Computed values

compound & space group & system & functional & RPBE energy barrier for dissociative chemisorption of H2(g) [eV] & E_TS for H2 dissociation in RPBE [eV] & RPBE energy of H2 fragments coadsorbed on neighboring sites [eV] \\
\hline
IrRhP & F-43m & (111)-oriented surface & RPBE & 0.11 & 0.11 & -0.20 \\